Computed values

Within r2SCAN+rVV10, orthorhombic HoCsSiS4 [P212121] is found to have a m_e* (DOS) of 2.9 m_e, a N_C (300 K) of 1.2e+20 per cm³, an energy distance from the lowest conduction band to the next of 0.00 eV, a hole effective mass m_p* of 2.2 m_e, a m*_DOS,h of 4.9 m_e and an effective density of states in the valence band at 300 K of 2.7e+20 per cm³.
Within r2SCAN+rVV10, rhombohedral In2BiKCl6 [R3] is found to have a m_e* (DOS) of 1.2 m_e, a N_C (300 K) of 3.2e+19 per cm³, an energy distance from the lowest conduction band to the next of 0.92 eV, a hole effective mass m_p* of 3.7 m_e, a m*_DOS,h of 5.0 m_e and an effective density of states in the valence band at 300 K of 2.8e+20 per cm³.
Within r2SCAN+rVV10, triclinic C12H20Ca2CuN6O22 [P-1] is found to have a m_e* (DOS) of 13 m_e, a N_C (300 K) of 1.2e+21 per cm³, an energy offset of the next same-spin conduction band of 0.50 eV, an E_CBM(opposite spin) − E_CBM of 0.48 eV, a hole effective mass m_p* of 47 m_e and a m*_DOS,h of 11 m_e.
Within r2SCAN+rVV10, tetragonal SnBaCs2O4 [I-4] is found to have a m_e* (DOS) of 0.42 m_e, a N_C (300 K) of 6.8e+18 per cm³, an energy distance from the lowest conduction band to the next of 2.09 eV, a hole effective mass m_p* of 3.9 m_e, a m*_DOS,h of 14 m_e and an effective density of states in the valence band at 300 K of 1.3e+21 per cm³.
Within r2SCAN+rVV10, C14H14O2 [P-1] is found to have a m_e* (DOS) of 3.7 m_e, a N_C (300 K) of 1.8e+20 per cm³, an energy distance from the lowest conduction band to the next of 0.14 eV, a hole effective mass m_p* of 5.8 m_e, a m*_DOS,h of 5.4 m_e and an effective density of states in the valence band at 300 K of 3.1e+20 per cm³.
Within r2SCAN, paraelectric Ta2Bi2SrO9 [I4/mmm] is found to have a m_e* (DOS) of 1.1 m_e, a N_C (300 K) of 2.9e+19 per cm³, an energy distance from the lowest conduction band to the next of 0.00 eV, a hole effective mass m_p* of 3.9 m_e, a m*_DOS,h of 5.5 m_e and an effective density of states in the valence band at 300 K of 3.2e+20 per cm³.
hexagonal Sr4OBr6 [P63mc] was studied in r2SCAN+rVV10, where its m_e* (DOS) equals 0.31 m_e, its N_C (300 K) equals 4.4e+18 per cm³, its energy distance from the lowest conduction band to the next equals 0.61 eV, its hole effective mass m_p* equals 6.5 m_e, its m*_DOS,h equals 8.7 m_e and its effective density of states in the valence band at 300 K equals 6.5e+20 per cm³.
Within r2SCAN, monoclinic TcBa2KO6 [P21/c] is found to have a m_e* (DOS) of 2.2 m_e, a N_C (300 K) of 7.9e+19 per cm³, an energy distance from the lowest conduction band to the next of 0.00 eV, a hole effective mass m_p* of 7.1 m_e, a m*_DOS,h of 12 m_e and an effective density of states in the valence band at 300 K of 1.1e+21 per cm³.
Na3GaS3 [P21/c] was studied in r2SCAN, where its m_e* (DOS) equals 0.31 m_e, its N_C (300 K) equals 4.4e+18 per cm³, its energy distance from the lowest conduction band to the next equals 0.68 eV, its hole effective mass m_p* equals 3.4 m_e, its m*_DOS,h equals 4.9 m_e and its effective density of states in the valence band at 300 K equals 2.7e+20 per cm³.
SrInF5 [C2/c] was studied in r2SCAN, where its m_e* (DOS) equals 0.57 m_e, its N_C (300 K) equals 1.1e+19 per cm³, its energy distance from the lowest conduction band to the next equals 1.89 eV, its hole effective mass m_p* equals 4.8 m_e, its m*_DOS,h equals 5.2 m_e and its effective density of states in the valence band at 300 K equals 3e+20 per cm³.